DFT results

* ferroelectric lithium niobate (space group R3c): MACE-MPA-0 (machine-learned potential) conventional cell volume (hexagonal axes) 335.5 Å³, number of formula units Z 6, volume per atom 11.18 Å³